Crystal	Space group	System	Theory	Result	lab value
Sc2Sb2S3Te3	-	free-standing 2D crystal	DFT-PBE	electron affinity 4.12 eV	-
GeSi4	C2/m	(100) surface, 16.9 Å film, hydrogen-capped	DFT-PBE	surface electron affinity 3.76 eV	-
AlN (aluminium nitride)	-	(11-20) slab, d_slab = 6.3 Å	SCAN	surface electron affinity 2.85 eV	AlN (P63mc): surface electron affinity 1.9 eV
In5P3Sb2	I-4m2	(100) surface, 8.7 Å film	PBE+D3	surface electron affinity 3.76 eV	-